Calculated properties

compound, space group, theory, result
IrZn, P-6m2, GGA-PBEsol, total magnetic moment per formula unit 0.00 μB
Hg3TaOF5, P1, r2SCAN+D4, total magnetic moment per formula unit 0.00 μB
verneite (Na2Ca3Al2F14), -, r2SCAN+rVV10, net magnetic moment 0.00 μB/formula unit
Sr2NiIrO6, P1, r2SCAN+U, total magnetic moment per formula unit 0.00 μB